| formula | symmetry | method | result |
|---|---|---|---|
| Mn5Si3-type Ti5Si3 | - | AM05 | conventional cell volume (16 atoms) 240.2 Å³; volume per atom 15.01 Å³ |
| SrMo2O7 | #1 | r²SCAN | conventional cell volume 1150 Å³; number of atoms in the cell 80 |